formula, symmetry, theory, result
AlAs₃GaSb, "C222₁, orthorhombic", r2SCAN, volume of the unit cell 606.9 Å³; number of formula units Z 4
C16 NiZr₂, "I4/mcm, tetragonal", BLYP, volume of the unit cell (12 atoms) 229.5 Å³
NiPd, "R-3m, rhombohedral", r2SCAN, "volume of the unit cell (hexagonal axes, Z = 3) 78.78 Å³; volume per atom 13.13 Å³"
Al₂CaO₄, "P2₁/c, monoclinic", HSE06, volume of the unit cell (56 atoms) 704.5 Å³
BOS, Pm, r2SCAN+rVV10, volume of the unit cell 41.79 Å³; number of atoms in the cell 3; volume per atom 13.93 Å³
CaFeCoSi2, I-4m2, r2SCAN, volume of the unit cell 149.7 Å³; number of atoms in the cell 10; volume per atom 14.97 Å³
InLaN₃Sc, "Imm2, orthorhombic", r2SCAN, volume of the unit cell (Z = 2) 179.3 Å³
CoGeTi, "Pnma, orthorhombic", PET-OMat-S (machine-learned potential), volume of the unit cell 166.6 Å³; number of formula units Z 4
beta-C₂O₄Zn, -, r2SCAN, volume of the unit cell (14 atoms) 145.3 Å³; volume per atom 10.38 Å³
Zn2TiON2, P63mc, HSE06, volume of the unit cell 430.2 Å³; number of atoms in the cell 36
CuV2O6, P-1, r2SCAN, volume of the unit cell 110.4 Å³; number of formula units Z 1; volume per atom 12.27 Å³
ScTiGa2O6, R3, PBEsol, "volume of the unit cell (hexagonal axes, Z = 3) 313.4 Å³"
AgIn₂LiTe₄, "I-4, tetragonal", PET-OMAD-S (machine-learned potential), volume of the unit cell 523.0 Å³; number of formula units Z 2; volume per atom 32.69 Å³
Mo₃S₅SeTe₂W, "Pm, monoclinic", PBE+D3(BJ), volume of the unit cell 233.5 Å³; number of formula units Z 1
La₃LuNa₄O₄, "I4mm, tetragonal", PBEsol, volume of the unit cell (Z = 2) 647.3 Å³
Cd5HgS5Te, P3m1, MACE-MPA-0 (machine-learned potential), volume of the unit cell 336.9 Å³; number of formula units Z 1